Calculated properties

With HSE, we obtain for Pb3GeS3Se (Pmmm) a volume of the conventional unit cell (Z = 1) of 205.1 Å³.